Simulation summary

compound; symmetry; system; theory; remark; result
AlNiMnTi; #216; T = 300 K; r2SCAN; -; "cubic force at classical thermal amplitudes (% of harmonic) 10; percentage share of four-phonon interactions in the scattering of heat-conducting phonons 5; wave-like tunneling share of κL in percent 0.00"
PdSO3 (palladium(II) sulfite); #11; -; r²SCAN+rVV10; -; "occupation n_4d per Pd atom 8.8; barycentre of the filled part of the Pd 4d band referenced to the valence band edge Ev -1.91 eV; occupation n_3p per S atom 1.9; barycentre of the filled part of the S 3p band referenced to the valence band edge Ev -7.48 eV; occupation n_2p per O atom 4.8; barycentre of the filled part of the O 2p band referenced to the valence band edge Ev -4.41 eV"
Ag2MnF8; C2/m; -; r²SCAN+U; -; "electron effective mass along c 4.4 m₀; b-axis electron effective mass 17 m₀"
Ag2SeO3 (silver(I) selenite); #14; -; r2SCAN; -; incompressibility 46 GPa
InO (indium(II) oxide); #92; -; DD-RSH-CAM; -; "computed smallest direct gap 4.418 eV; optical transition energy (median) 7.109 eV"
Hf6CO; C2/m; -; r2SCAN; -; "stiffness matrix element C11 254 GPa; stiffness matrix element C12 103 GPa; stiffness matrix element C13 104 GPa; stiffness matrix element C22 270 GPa; stiffness matrix element C23 78.7 GPa; stiffness matrix element C33 272 GPa"
Bi2Sr4O; #107; n-type conduction; r²SCAN + SOC; The undoped crystal's own electrons and holes change the coefficient by 10 μV/K or more up to 10¹⁸ per cm³ at 900 K, and the second set's often at heavier doping and lower temperature too. Those values hang on the gap, and on giving electrons and holes the same relaxation time. r2SCAN usually makes a gap too narrow. HSE06 gives these bands a gap of 0.88 eV; "300 K Seebeck coefficient when doped to 1e+18 carriers per cubic centimeter -333 μV/K; 300 K Seebeck coefficient when doped to 1e+19 carriers per cubic centimeter -154 μV/K; 300 K Seebeck coefficient when doped to 1e+20 carriers per cubic centimeter -52 μV/K"
Pt6AuMn; Fm-3m; -; PBEsol; not the ground state; volume per atom 15.1 Å³/atom
ZrCrGe; P-62m; (10-10) surface, 11.7 Å film; r2SCAN; -; "D(E) averaged from about 0.2 eV below to about 0.2 eV above EF 0.586 states/eV per atom; spin polarization ratio near the Fermi energy -10.22 %; highest spin magnetic moment among all atomic sites 3.294 μ_B"
Sn2Cd2As2PSb; #5; -; PET-OMAD-S (machine-learned potential); -; "Voigt–Reuss–Hill shear modulus 24.12 GPa; aggregate Young's modulus Y (VRH) 62.78 GPa; highest phonon frequency at q = 0 for the cell used in the calculation 315.6 1/cm; energy of mixing ΔE_mix (reference states: Cd2Sn2As3Sb and Cd2Sn2P3Sb, both in space group C2) -3.256 meV atom⁻¹; Poisson's ratio (Voigt–Reuss–Hill average) 0.301; polycrystalline longitudinal sound velocity 3.909 km/s"
CsI7Br12; #2; -; r²SCAN+rVV10; -; "computed minimum direct energy gap 0.53 eV; bandgap calculated with spin–orbit coupling (SOC) 0.45 eV"
Cr4O2SeS; #6; -; r2SCAN; -; volume per atom 14.8 Å³/atom
GaZn3Ca2Ge4; #115; -; r2SCAN; -; DOS at EF 0.15 per eV per atom
TlScSe2; R-3m; -; r²SCAN+rVV10; -; "Tl RMS displacement per axis at 0 K 0.045 Å; Sc RMS displacement per axis at 0 K 0.048 Å; Se RMS displacement per axis at 0 K 0.043 Å"
Pb3CuY5; #193; -; r2SCAN; -; DOS(EF) (with SOC) 0.68 per eV per atom
AuPdCa2; -; film, in (110) orientation,, thickness of about 10 Å, with substitution of the outermost Ca by Ba; HSE12; -; computed E_gap 0.00 eV
LiNbO3-type ZnGeO3; R3c; Cr on Zn's site; HSE06; further charges may be stable; "(2+/+) thermodynamic transition level above the valence band edge 0.57 eV; (2+/+) thermodynamic transition level below the conduction band edge 3.11 eV"
CrKP2S7; #5; -; r2SCAN; -; "Vzz at the K nucleus 1.33 ×10²¹ V/m²; K quadrupolar asymmetry parameter ηQ 0.62; absolute value of the nuclear quadrupole coupling constant of potassium 1.94 MHz; max. NQR freq. (K) 1.03 MHz; Vzz at the Cr nucleus -0.85 ×10²¹ V/m²; Cr quadrupolar asymmetry parameter ηQ 0.02"
AlPt5Sc; #123; -; r2SCAN; -; "Sc 3d partial density of states at the Fermi level per eV per Sc atom 0.36; Pt 5d partial density of states at the Fermi level per eV per Pt atom 0.55; Al 3p partial density of states at the Fermi level per eV per Al atom 0.27"
ZnSO4·7H2O; P212121; -; revTPSS; -; volume per atom 9.2 Å³/atom
melt-quenched amorphous Hf0.55Zr0.26Ti0.19O2; -; -; r²SCAN+rVV10; a learned potential made the glass; "mean Born charge of Hf 5.13 e; mean Born charge of O -2.54 e; mean Born charge of Ti 4.85 e; mean Born charge of Zr 5.17 e"
In2MgSiAs4; #82; -; HSE06; -; ΔEf -0.35 eV per atom
Ni2YLaSi4; #38; -; r2SCAN; metallic, and in good metals electrons carry most of the heat; "K/G 1.68; longitudinal elastic wave velocity (vl) 6.26 km/s; sound velocity vT (shear mode) 3.61 km/s; Debye-averaged speed of sound 4.00 km/s; Debye temperature 463 K; theoretical minimum κL 1.1 W m⁻¹ K⁻¹"
NiCu8Ca7O16; #38; -; HSE06; -; computed E_gap 2.38 eV
ScAgGa; Imm2; -; r2SCAN; -; ΔEf -0.49 eV per atom
PdNiYLa; #38; -; r2SCAN; -; "occupation n_5d per La atom 2.3; La 5d-band center vs. EF (occupied states) -2.13 eV; occupation n_4f per La atom 0.2; La 4f-band center vs. EF (occupied states) -1.83 eV; occupation n_4d per Y atom 1.9; Y 4d-band center vs. EF (occupied states) -1.98 eV"
U3O10H2; #2; -; r2SCAN; -; computed smallest direct gap including spin–orbit coupling (SOC) 2.02 eV
Al2Co2Si (0001) surface; #164; top layer Al, then Co; r2SCAN; -; surface energy per unit area 1.99 J/m2
Lu2Co(SO4)2(TeO3)2; P-1; -; r²SCAN+U; -; specific heat capacity at constant volume cV (T = 298 K) 0.388 J/g·K
TiTe3 (titanium tritelluride); #11; -; r²SCAN+rVV10; -; volume per atom 27.2 Å³/atom
Ti2SeS; #187; 2/2 SL; PET-OMat-S (machine-learned potential); -; volume per atom 16.1 Å³/atom
MoTi3N4; #221; -; r2SCAN; -; "inverse absorption coefficient α⁻¹ at 30.4 nm from time-dependent density functional theory 9.9 nm; inverse absorption coefficient α⁻¹ at 58.4 nm from time-dependent density functional theory 5.0 nm; TDDFT reflectance at 30.4 nm 1.56 %; TDDFT reflectance at 58.4 nm 23.2 %"